DFT results

Within r²SCAN, CrSe2 (R3m) is found to have a site-averaged Cr spin moment (incl. induced contributions) of 1.64 Bohr magnetons.